crystal	space group	theory	result
Co4PtRh5	#164	r²SCAN	unit cell volume 129.0 Å³; number of formula units Z 1
ordered Hg0.5Cd0.5V2O6	#2	r²SCAN	unit cell volume (18 atoms) 216.7 Å³; volume per atom 12.04 Å³
rutile-type cobalt(II) fluoride	-	GGA-PBEsol	unit cell volume 67.49 Å³; number of formula units Z 2
AgI6Ta	#15	r2SCAN+rVV10	unit-cell volume 1211 Å³; number of atoms in the cell 32
O6Si2Zr	#21	LDA	unit cell volume 304.3 Å³; number of atoms in the cell 18
CdP2O6 (cadmium metaphosphate)	#15	GGA-PBEsol	unit cell volume (Z = 4) 467.3 Å³; volume per atom 12.98 Å³
AgNb3	#225	PET-OMAD-S (machine-learned potential)	cell volume V 276.3 Å³; number of formula units Z 4; volume per atom 17.27 Å³
AgBaPdSr	#216	LDA	unit cell volume 425.4 Å³; number of formula units Z 4; volume per atom 26.59 Å³
Ta4FeGe	P4/nbm	r²SCAN	conventional cell volume 195.4 Å³; number of formula units Z 2
CoPtPd2Si5	P3m1	r²SCAN	unit cell volume 137.2 Å³; number of atoms in the cell 9; volume per atom 15.24 Å³
C2HfTa	#166	GGA-PBE	unit-cell volume (hexagonal axes) 141.7 Å³; number of formula units Z 3; volume per atom 11.81 Å³
Nb2Rh4TaTi	#38	GGA-PBEsol	unit cell volume 243.1 Å³; number of formula units Z 2
PbSnO3 (lead metastannate)	#161	r²SCAN	unit cell volume (hexagonal axes, 30 atoms) 409.5 Å³; volume per atom 13.65 Å³
B2CaF4O2	#43	GGA-PBE	unit-cell volume 810.0 Å³; number of formula units Z 8
CH3NH3SnI3	#160	r²SCAN	unit cell volume (hexagonal axes) 765.7 Å³; number of atoms in the cell 36
Cd3S2Se4Zn3	#8	r²SCAN	unit cell volume 589.3 Å³; number of formula units Z 2; volume per atom 24.55 Å³